At the r²SCAN level, monoclinic BiRuO4 (Pc, #7) (T = 300 K) shows a frequency at 50% cumulative lattice thermal conductivity for 100 nm grains of 71 1/cm and a frequency at 90% cumulative lattice thermal conductivity for 100 nm grains of 290 1/cm.
According to r2SCAN+rVV10, monoclinic Mg2Cd2TeSe3 (C2, #5) has a ΔE_hull of 49 meV/atom, an atomisation energy per atom of 3.11 eV/atom, a volumetric mass density of 4.61 g/cm3 and an energy of formation including the spin-orbit interaction of -0.995 eV/atom.
At the r²SCAN level, monoclinic Ca2Rh3P2 (C2/m, #12) shows a Ca 3d PDOS at EF (states/eV/Ca atom) of 0.25, a Rh 4d PDOS at EF (states/eV/Rh atom) of 0.69 and a P 3p PDOS at EF (states/eV/P atom) of 0.40.
At the r2SCAN+rVV10 level, tetragonal Cs2PdCl4 (P4/mmm, #123) (T = 300 K) shows a size of cubic forces relative to harmonic forces in per cent for classical thermal motion of 25, a percentage contribution of four-phonon processes to the scattering of heat-carrying phonons of 14 and a wave-like tunneling share of κL in percent of 11.